DFT results

Calculations on mobile holes (h⁺) in LaBiO4 (I4_1/a, no. 88) with HSE06 + spin-orbit coupling yield a (S²σ/τ)_max at T = 300 K of 21 ×10¹⁰ W/(m K² s), a (S²σ/τ)_max at T = 600 K of 22 ×10¹⁰ W/(m K² s) and a (S²σ/τ)_max at T = 900 K of 22 ×10¹⁰ W/(m K² s).
Calculations on mobile holes (h⁺) in CuSn2As3 (Cc, no. 9) with r2SCAN + spin-orbit coupling (remark: The undoped crystal's own electrons and holes change the coefficient by 10 μV/K or more up to 10¹⁹ per cm³ at 300 K, up to 10²⁰ at 600 K and up to 10²⁰ at 900 K, and the second set's often at heavier doping and lower temperature too. Those values, of which some even have their sign reversed, hang on the overlap, and on giving electrons and holes the same relaxation time. r2SCAN can close a real gap) yield a highest power factor normalised by the relaxation time at 600 K with a Seebeck coefficient of magnitude no less than 100 microvolts per K of 24 ×10¹⁰ W/(m K² s).
Calculations on mobile holes (h⁺) in MgGeN2 (I-42d, no. 122) with HSE06 + spin-orbit coupling yield a (S²σ/τ)_max at T = 300 K of 26 ×10¹⁰ W/(m K² s), a (S²σ/τ)_max at T = 600 K of 62 ×10¹⁰ W/(m K² s) and a (S²σ/τ)_max at T = 900 K of 79 ×10¹⁰ W/(m K² s).
Calculations on holes in Mg2TiTa2N6 (C2/m) with HSE06 + spin-orbit coupling yield a highest power factor normalised by the relaxation time at 300 K with a Seebeck coefficient of magnitude no less than 100 microvolts per K of 11 ×10¹⁰ W/(m K² s).
With HSE06 + spin-orbit coupling, we obtain for n-type carriers in AlAsO4 (I-4, no. 82) a (S²σ/τ)_max at T = 300 K of 3.0 ×10¹⁰ W/(m K² s), a (S²σ/τ)_max at T = 600 K of 8.4 ×10¹⁰ W/(m K² s) and a (S²σ/τ)_max at T = 900 K of 15 ×10¹⁰ W/(m K² s).
With HSE06 + spin-orbit coupling, we obtain for mobile holes (h⁺) in ZnTiTeO6 (P-31c, no. 163) a (S²σ/τ)_max at T = 300 K of 27 ×10¹⁰ W/(m K² s), a (S²σ/τ)_max at T = 600 K of 35 ×10¹⁰ W/(m K² s) and a (S²σ/τ)_max at T = 900 K of 37 ×10¹⁰ W/(m K² s).
Calculations on n-type carriers in cubic perovskite SrSnO3 with HSE06 + spin-orbit coupling yield a (S²σ/τ)_max at T = 300 K of 2.0 ×10¹⁰ W/(m K² s), a (S²σ/τ)_max at T = 600 K of 5.6 ×10¹⁰ W/(m K² s) and a (S²σ/τ)_max at T = 900 K of 10 ×10¹⁰ W/(m K² s).
With r2SCAN + spin-orbit coupling, we obtain for n-type carriers in HgCd2Te2Se (Cmc2_1, no. 36) (remark: The undoped crystal's own electrons and holes change the coefficient by 10 μV/K or more up to 10¹⁸ per cm³ at 900 K, and the second set's often at heavier doping and lower temperature too. Those values hang on the gap, and on giving electrons and holes the same relaxation time. r2SCAN usually makes a gap too narrow. HSE06 gives these bands a gap of 0.78 eV) a (S²σ/τ)_max at T = 300 K of 0.87 ×10¹⁰ W/(m K² s), a (S²σ/τ)_max at T = 600 K of 2.4 ×10¹⁰ W/(m K² s) and a (S²σ/τ)_max at T = 900 K of 4.5 ×10¹⁰ W/(m K² s).
With r2SCAN + spin-orbit coupling, we obtain for electrons in Sr2YSbO6 (P21/c) a (S²σ/τ)_max at T = 300 K of 8.5 ×10¹⁰ W/(m K² s), a (S²σ/τ)_max at T = 600 K of 27 ×10¹⁰ W/(m K² s) and a (S²σ/τ)_max at T = 900 K of 48 ×10¹⁰ W/(m K² s).
With r2SCAN + spin-orbit coupling, we obtain for n-type carriers in MgSc2SnO6 (R3, no. 146) a (S²σ/τ)_max at T = 300 K of 3.0 ×10¹⁰ W/(m K² s), a (S²σ/τ)_max at T = 600 K of 8.1 ×10¹⁰ W/(m K² s) and a (S²σ/τ)_max at T = 900 K of 14 ×10¹⁰ W/(m K² s).
With HSE06 + spin-orbit coupling, we obtain for mobile holes (h⁺) in Ba2Ti4O9F2 (C2/m, no. 12) (remark: The holes are so heavy that they may hop rather than move in bands, which the calculation assumes) a (S²σ/τ)_max at T = 300 K of 17 ×10¹⁰ W/(m K² s), a (S²σ/τ)_max at T = 600 K of 23 ×10¹⁰ W/(m K² s) and a (S²σ/τ)_max at T = 900 K of 25 ×10¹⁰ W/(m K² s).
Calculations on electrons in Lu3TaO7 (C2221) with r2SCAN + spin-orbit coupling yield a (S²σ/τ)_max at T = 300 K of 10 ×10¹⁰ W/(m K² s), a (S²σ/τ)_max at T = 600 K of 21 ×10¹⁰ W/(m K² s) and a (S²σ/τ)_max at T = 900 K of 24 ×10¹⁰ W/(m K² s).
Calculations on mobile holes (h⁺) in RbSc(SeO3)2 (P6_3mc, no. 186) with r2SCAN + spin-orbit coupling yield a (S²σ/τ)_max at T = 600 K of 15 ×10¹⁰ W/(m K² s) and a (S²σ/τ)_max at T = 900 K of 17 ×10¹⁰ W/(m K² s).
With HSE06 + spin-orbit coupling, we obtain for holes in CaY2F8 (Fmm2) (remark: The holes are so heavy that they may hop rather than move in bands, which the calculation assumes) a (S²σ/τ)_max at T = 300 K of 5.3 ×10¹⁰ W/(m K² s), a (S²σ/τ)_max at T = 600 K of 5.1 ×10¹⁰ W/(m K² s) and a (S²σ/τ)_max at T = 900 K of 6.1 ×10¹⁰ W/(m K² s).
Calculations on mobile holes (h⁺) in CdZnO2 (Pmn2_1, no. 31) with r2SCAN + spin-orbit coupling (remark: The undoped crystal's own electrons and holes change the coefficient by 10 μV/K or more up to 10¹⁹ per cm³ at 600 K and up to 10²⁰ at 900 K, and the second set's often at heavier doping and lower temperature too. Those values, of which some even have their sign reversed, hang on the gap, and on giving electrons and holes the same relaxation time. r2SCAN usually makes a gap too narrow. HSE06 gives these bands a gap of 1.47 eV) yield a (S²σ/τ)_max at T = 300 K of 17 ×10¹⁰ W/(m K² s), a (S²σ/τ)_max at T = 600 K of 44 ×10¹⁰ W/(m K² s) and a (S²σ/τ)_max at T = 900 K of 66 ×10¹⁰ W/(m K² s).
With HSE06 + spin-orbit coupling, we obtain for electrons in huntite-type YGa3(BO3)4 (R32) a highest power factor normalised by the relaxation time at 300 K with a Seebeck coefficient of magnitude no less than 100 microvolts per K of 5.6 ×10¹⁰ W/(m K² s).